Simulation summary

CaFe2(P2O7)2 (space group P-1), at 600 K; r2SCAN+U; median free path ℓ of the phonons that carry heat 2.8 nm; thermal-conductivity-weighted median phonon group velocity 3.2 km/s; median heat-carrier lifetime 0.91 ps
uranium molybdenum oxide (UMoO₅) (space group Pcca), evaluated at temperature T = 300 K; r2SCAN+U; median free path ℓ of the phonons that carry heat 25 nm; thermal-conductivity-weighted median phonon group velocity 2.6 km/s; median heat-carrier lifetime 7.3 ps
CdCl2-type nickel diiodide (space group R3̄m), evaluated at temperature T = 300 K; r2SCAN+U+rVV10; median free path ℓ of the phonons that carry heat 20 nm; thermal-conductivity-weighted median phonon group velocity 1.7 km/s; median heat-carrier lifetime 11 ps
palladium platinum sulfide (PdPt₄S₈) (space group R3̄m), evaluated at temperature T = 300 K; r²SCAN; median free path ℓ of the phonons that carry heat 12 nm; thermal-conductivity-weighted median phonon group velocity 2.5 km/s; median heat-carrier lifetime 5.0 ps
Cu2MgSn3S8 (space group R-3m), at 300 K; r²SCAN; median free path ℓ of the phonons that carry heat 88 nm; thermal-conductivity-weighted median phonon group velocity 2.5 km/s; median heat-carrier lifetime 35 ps
cobalt gallium aluminum oxide (CoGaAlO₄) (space group P4₁22), evaluated at temperature T = 300 K; r2SCAN+U; median free path ℓ of the phonons that carry heat 170 nm; thermal-conductivity-weighted median phonon group velocity 4.4 km/s; median heat-carrier lifetime 28 ps
B₃CsO₉Zn₄ (space group P2/c), evaluated at temperature T = 600 K; r²SCAN; median free path ℓ of the phonons that carry heat 8.6 nm; thermal-conductivity-weighted median phonon group velocity 2.0 km/s; median heat-carrier lifetime 3.6 ps
B₂Ba₂FeO₆ (space group P1̄), evaluated at temperature T = 600 K; r2SCAN+U; median free path ℓ of the phonons that carry heat 3.7 nm; thermal-conductivity-weighted median phonon group velocity 2.2 km/s; median heat-carrier lifetime 1.7 ps
HfGe2 (space group Cmcm), at 300 K; r²SCAN; median free path ℓ of the phonons that carry heat 30 nm; thermal-conductivity-weighted median phonon group velocity 2.4 km/s; median heat-carrier lifetime 12 ps
thiogallate-type cadmium aluminum sulfide, evaluated at temperature T = 300 K; r²SCAN; median free path ℓ of the phonons that carry heat 140 nm; thermal-conductivity-weighted median phonon group velocity 2.7 km/s; median heat-carrier lifetime 53 ps
lanthanum magnesium gold phosphide (LaMgAuP₂) (space group P3m1), evaluated at temperature T = 300 K; r²SCAN; median free path ℓ of the phonons that carry heat 34 nm; thermal-conductivity-weighted median phonon group velocity 2.1 km/s; median heat-carrier lifetime 19 ps
21R-SiC (space group R3m), at 600 K; r²SCAN; median free path ℓ of the phonons that carry heat 120 nm; thermal-conductivity-weighted median phonon group velocity 6.9 km/s; median heat-carrier lifetime 17 ps
calcium manganese arsenide (Ca₂MnAs₂) (space group Ibam), evaluated at temperature T = 300 K; r²SCAN; median free path ℓ of the phonons that carry heat 35 nm; thermal-conductivity-weighted median phonon group velocity 2.6 km/s; median heat-carrier lifetime 11 ps
InLaOP (space group R3̄m), evaluated at temperature T = 600 K; r²SCAN; median free path ℓ of the phonons that carry heat 47 nm; thermal-conductivity-weighted median phonon group velocity 2.5 km/s; median heat-carrier lifetime 17 ps
wurtz-stannite CdGeLi₂O₄, evaluated at temperature T = 300 K; r²SCAN; median free path ℓ of the phonons that carry heat 62 nm; thermal-conductivity-weighted median phonon group velocity 2.5 km/s; median heat-carrier lifetime 23 ps
silver chromium tin selenide (AgCrSnSe₄) (space group Imma), evaluated at temperature T = 600 K; r²SCAN; median free path ℓ of the phonons that carry heat 37 nm; thermal-conductivity-weighted median phonon group velocity 1.9 km/s; median heat-carrier lifetime 15 ps